Simulation summary

## Cs1 F5 K1 Mo1 O1 [No. 44]
HSE06 results
unit cell volume (18 atoms): 373.2 Å³

## F2 H1 Tl1 [No. 166]
LC-ωPBE results
unit cell volume (hexagonal axes): 245.5 Å³
number of atoms in the cell: 12
volume per atom: 20.46 Å³

## N6 Nb1 Ta2 V3 [No. 157]
LDA results
unit cell volume (Z = 1): 137.0 Å³
volume per atom: 11.42 Å³

## V3O4Se2 [P3m1]
r²SCAN+D3(BJ) results
remark: doubtful
unit cell volume (9 atoms): 115.8 Å³

## Ac4Ge3 [I-43d]
r2SCAN results
unit cell volume (Z = 4): 941.4 Å³

## Cl2 I4 K2 Ti1 [No. 12]
PBEsol results
unit cell volume (Z = 2): 609.7 Å³

## MnNi3Ga [I4/m]
r2SCAN results
unit cell volume (Z = 8): 463.6 Å³

## Cu1 O6 Ta2 [No. 71]
r2SCAN results
unit cell volume (Z = 4): 425.5 Å³

## WMo3S8 [Cm]
GFN1-xTB (tight binding) results
remark: doubtful: it relaxed to a cell whose proportions differ from the given one's by over 8%
unit cell volume: 418.3 Å³
number of atoms in the cell: 24

## Ge1 Sn1 [No. 216]
GFN1-xTB (tight binding) results
unit cell volume (8 atoms): 226.2 Å³

## Hg6SeTe5 [P3m1]
Stillinger-Weber (force field) results
unit cell volume (Z = 1): 392.7 Å³
volume per atom: 32.72 Å³

## O5 Sb2 [No. 20]
HSE06 results
unit cell volume: 359.8 Å³
number of atoms in the cell: 28

## Ag1 Ba1 Ga1 Pd1 [No. 160]
HSE12s results
unit cell volume (hexagonal axes, 12 atoms): 306.4 Å³

## As1 F1 Mg1 O4 Sr1 [No. 15]
SevenNet-l3i5 (machine-learned potential) results
unit cell volume (32 atoms): 435.0 Å³

## O2 Re1 [No. 136]
r2SCAN results
unit cell volume: 64.68 Å³
number of formula units Z: 2

## Al6 Ca1 Mn1 [No. 123]
r2SCAN results
remark: doubtful
unit cell volume: 154.7 Å³
number of formula units Z: 1

## Al1 Hf5 Zn2 [No. 69]
PET-MAD-S 1.6 (machine-learned potential) results
unit cell volume (Z = 4): 605.8 Å³

## In2 Mg1 [No. 15]
PBEsol results
unit cell volume (24 atoms): 564.2 Å³
volume per atom: 23.51 Å³

## AuCuSn2 [P-3m1]
SevenNet-0 (machine-learned potential) results
unit cell volume: 85.17 Å³
number of atoms in the cell: 4

## Cu1 Zn2 Zr3 [No. 99]
vdW-DF2 results
unit cell volume (Z = 1): 118.4 Å³
volume per atom: 19.74 Å³

## Nb2VW [P4/mmm]
PBEsol results
unit cell volume: 63.73 Å³
number of formula units Z: 1

## Pb2ZnTeO6 [R-3]
HSE06 results
unit cell volume (hexagonal axes, Z = 3): 386.7 Å³
volume per atom: 12.89 Å³

## fcc Ca [No. 225]
PBE results
unit cell volume (4 atoms): 168.7 Å³

## Cu9 Mg2 Sr1 [No. 194]
r2SCAN results
unit cell volume: 354.7 Å³
number of formula units Z: 2